* Al$_2$K$_2$Sb$_3$ [P2$_1$/c]: HSE06 hybrid DFT calculated E$_{gap}$ 1.44 eV
* NbRb$_2$S$_3$ [P$\bar{1}$]: r²SCAN+rVV10 Nb-site V$_{zz}$ -8.95 ×10²¹ V/m², (V$_{xx}$ − V$_{yy}$)/V$_{zz}$ at the Nb site 0.58, abs(C$_Q$) for Nb 69.3 MHz, Nb NQR frequency ν$_{NQR}$ (highest line) 11.2 MHz
* InNaRbCl$_3$ [P2$_1$/m]: r²SCAN+rVV10 Rb 4p orbital occupancy per atom 6.0, mean energy of the filled rubidium 4p states measured from the valence band edge -9.84 eV, In 5s orbital occupancy per atom 1.8, mean energy of the filled indium 5s states measured from the valence band edge -2.04 eV, In 5p orbital occupancy per atom 0.9, Cl 3p orbital occupancy per atom 5.7
* Sr$_4$Sb$_2$O [I4mm], under uniaxial strain of +2% in the [001] direction, other dimensions fixed: DFT (PBEsol) mean NN distance 2.858 angstrom, distance from oxygen to the closest atom in its first coordination shell 2.472 angstrom, distance from O to its farthest first-shell neighbor 2.592 angstrom
* InN [F-43m], +0.8% biaxial strain in the (001) plane: PET-OMat-S+D3(BJ) (machine-learned potential) lowest Γ-point phonon frequency excluding acoustic modes (imaginary reported as negative) 440.5 cm⁻¹
* IrMnLiO$_6$ [P312]: DFT (PBEsol) (remark: doubtful) lowest Γ-point phonon frequency excluding acoustic modes (imaginary reported as negative) 177.5 cm⁻¹
* δ-AlLiO$_2$: r2SCAN meta-GGA energy above the ground-state hull 32 meV/atom, cohesive energy 5.65 eV/atom, density 3.53 g cm⁻³; vs observed: density 3.51 g/cm³ (δ)
* PtNaRbC$_2$ [P3m1]: DFT (PBEsol) (remark: doubtful) mean high-frequency relative permittivity 10.53, long-wavelength index of refraction (isotropic average) 3.245
* BaHfS3 [C2/m]: r²SCAN+rVV10 shifted to the HSE06 gap static index of refraction (electronic only) 2.67, high-frequency relative permittivity 7.15, optical constant n at 589 nm 3.03, optical anisotropy Δn in the long-wavelength limit 0.318, Δn at 589 nm 1.464, photon energy at which the direct absorption coefficient reaches 1 μm⁻¹ 1.17 eV
* PdHg$_2$F$_6$ [P4$_2$/mnm]: r2SCAN meta-GGA total magnetic moment per atom 0.00 Bohr magnetons per atom
* Zr$_3$MgC [Cmcm]: r2SCAN meta-GGA absorptive part of the interband relative permittivity at 3 eV 12, absorptive part of the interband relative permittivity at 5 eV 7.0
* InRh$_4$MgSc$_2$ [R$\bar{3}$m]: r2SCAN meta-GGA reflectivity (450 nm) 43 %, reflectivity (550 nm) 48 %, reflectivity (633 nm) 55 %, reflectivity (650 nm) 58 %
* Ir$_2$LaCa$_3$ [C2/m]: r2SCAN meta-GGA rigidity modulus 20.2 GPa, elastic modulus (E) 53.3 GPa, ν 0.32, density 6.74 g cm⁻³, bulk modulus 46.5 GPa, elastic anisotropy index Aᵁ 0.64
* Ba$_5$TeSe$_4$ [Immm]: r²SCAN + spin-orbit coupling intrinsic carrier concentration n$_i$ at T = 900 K 5e+14 cm⁻³
* Sn$_3$Ge$_7$Si$_2$ [Cm], neutral Ge vacancy (site 5 of 7), periodic cell with 36 atoms: r2SCAN meta-GGA mean outward NN displacement Δr around the defect -0.519 angstrom, maximum host-atom displacement Δr$_{max}$ 2.156 angstrom
* Ni$_4$ScP$_2$ [P4$_2$/mnm]: r2SCAN meta-GGA absorptive part of the interband relative permittivity at 0.5 eV 103, absorptive part of the interband relative permittivity at 0.75 eV 60, absorptive part of the interband relative permittivity at 1 eV 35, absorptive part of the interband relative permittivity at 1.25 eV 24, absorptive part of the interband relative permittivity at 1.5 eV 21, absorptive part of the interband relative permittivity at 2 eV 12
* ZnSr$_2$SbP [Cmc2$_1$], absolute temperature 300 K: r²SCAN+rVV10 median group velocity v$_g$ of the heat carriers in the most thermally resistive direction 1.7 km s⁻¹, median lifetime of heat-carrying phonons along the direction of lowest thermal conductivity 21 ps
* TiSn$_2$S$_6$ [P$\bar{3}$1m]: optPBE-vdW V/N 23.2 Å3/atom
* Hf$_4$GeC$_2$Bi [P$\bar{6}$m2]: r2SCAN meta-GGA reflectivity (450 nm) 50 %, reflectivity (550 nm) 53 %, reflectivity (633 nm) 52 %, reflectivity (650 nm) 52 %
* Pb$_2$MnB$_2$O$_6$ [C2/m]: r²SCAN+U hole effective mass at 6 degrees from the direction perpendicular to the ab plane 28 m_0, hole mass along the b-axis 32 m_0
* amorphous Ge9Se83S8: r²SCAN+rVV10 (remark: a learned potential made the glass) density 4.005 g cm⁻³, elastic modulus (E) 11.246 GPa, average CN 2.180, mean bond length 2.345 angstrom, formation energy per atom 0.009 eV/atom
* spinel Y2MgS4 [Fd-3m], Y on Mg's site: DD-RSH-CAM (remark: further charges may be stable) charge-state transition level (0/+1) referenced to the VBM 3.41 eV, charge-state transition level (0/+1) under the CBM 0.04 eV
* LiMnVF6 [P42nm]: r²SCAN+U first moment of the normalized lithium partial phonon density of states 302 cm⁻¹, first moment of the normalized manganese partial phonon density of states 200 cm⁻¹, first moment of the normalized vanadium partial phonon density of states 322 cm⁻¹, first moment of the normalized fluorine partial phonon density of states 283 cm⁻¹
* beta-CsSb, 121Sb Mössbauer effect: r²SCAN+rVV10 average isomer shift relative to InSb -0.48 mm/s